DFT results

## FeBe4Si [F-43m]
r2SCAN shifted to the HSE06 gap results
linear absorption coefficient (direct transitions, 589 nm): 32 per μm
limiting efficiency of a 0.5-micrometre-thick solar cell based on the direct absorption spectrum: 27.8 %

## rhombohedral Ti3Nb3Sn2 [No. 155]
r2SCAN results
compression modulus: 143 GPa

## chlorosodalite (Na4Al3Si3O12Cl)
r2SCAN results
εs: 4.8
experiment: static permittivity = 6.8 (sodalite)

## film of orthorhombic SrNbO3(010) on orthorhombic SrRuO3(010)
r2SCAN+rVV10 results
W_sep: 3.97 J/m2
closest atomic contact across the interface: 2.10 Å
ΔΦ (film relative to the substrate): -2.34 eV

## glassy 50.4Ta2O5·19.5TiO2·18GeO2·12HfO2
r2SCAN+rVV10 results
remark: a learned potential made the glass
isochoric specific heat capacity from harmonic phonons at 500 K: 0.389 J/g·K
isochoric specific heat capacity from harmonic phonons at 600 K: 0.404 J/g·K

## LiNbO3-type LiTaO3, -0.8% isotropic strain within the (10-10) plane
evGW0@r2SCAN results
calculated lowest direct band-gap energy E_dir: 5.958 eV
experiment: unstrained LiTaO3 (R3c): smallest direct gap = 4.9 eV (298 K)

## rhombohedral Sc3Ni7Zn2 [No. 166]
r2SCAN results
mean Bader charge on scandium atoms: 1.56 e
mean Bader charge on nickel atoms: -0.63 e
mean Bader charge on zinc atoms: -0.13 e

## monoclinic Li2TaO3 [No. 12], ordered Imm2 structure
SCAN+rVV10 results
density of states within about 0.4 eV of the Fermi energy: 0.172 states/eV per atom